## rhombohedral Hf2Mn3Fe (R-3m), uniaxial [0001] strain of +2%, laterally clamped
r2SCAN results
remark: doubtful
lowest zone-centre optic mode frequency (negative when imaginary): 146.8 cm^-1

## CsClF6 (R-3m)
HISS results
lowest zone-centre optic mode frequency (negative when imaginary): -138.7 cm^-1

## YNi3Cu2 (P6/mmm), -0.75% biaxial strain in the (0001) plane
MACE-MPA-0 (machine-learned potential) results
lowest zone-centre optic mode frequency (negative when imaginary): 59.24 cm^-1

## orthorhombic Cu5Ge (Cmmm), same cell size and shape as Cu5Si
SevenNet-0 (machine-learned potential) results
lowest zone-centre optic mode frequency (negative when imaginary): 108.6 cm^-1

## monoclinic HfTaPt10 (C2/m), ε_biax = -1% in the (001) plane
CHGNet 0.3.0 (machine-learned potential) results
lowest zone-centre optic mode frequency (negative when imaginary): 30.47 cm^-1

## tetragonal LuPd2Ag (P4/mmm)
r2SCAN results
lowest zone-centre optic mode frequency (negative when imaginary): 104.4 cm^-1

## ZrNi2Si2 (I4/mmm), -0.75% biaxial strain in the (110) plane
PBEsol results
lowest zone-centre optic mode frequency (negative when imaginary): 168.5 cm^-1

## InAl3P2Sb2 (R3m), +0.5% biaxial strain in the (0001) plane
HSE06 results
lowest zone-centre optic mode frequency (negative when imaginary): 45.95 cm^-1